According to r2SCAN+rVV10, orthorhombic Ba2AlBi2 (Ibam, No. 72) has a partial DOS of Ba 5d states at EF per eV and Ba atom of 0.67, a partial DOS of Al 3p states at EF per eV and Al atom of 0.14, a partial DOS of Bi 6s states at EF per eV and Bi atom of 0.015 and a partial DOS of Bi 6p states at EF per eV and Bi atom of 0.25.

According to r2SCAN meta-GGA, Y5GaAl2 (I4/mcm) has a partial DOS of Y 4d states at EF per eV and Y atom of 0.81, a partial DOS of Ga 4s states at EF per eV and Ga atom of 0.010, a partial DOS of Ga 4p states at EF per eV and Ga atom of 0.20 and a partial DOS of Al 3p states at EF per eV and Al atom of 0.36.

At the r2SCAN meta-GGA level, Y5Ag2Sb (I4/mcm) shows a partial DOS of Y 4d states at EF per eV and Y atom of 1.05, a partial DOS of Ag 4d states at EF per eV and Ag atom of 0.062, a partial DOS of Sb 5s states at EF per eV and Sb atom of 0.016 and a partial DOS of Sb 5p states at EF per eV and Sb atom of 0.10.

At the r2SCAN meta-GGA level, orthorhombic Y3RuPt2In2Sn (Amm2, No. 38) shows a partial DOS of Sn 5p states at EF per eV and Sn atom of 0.40.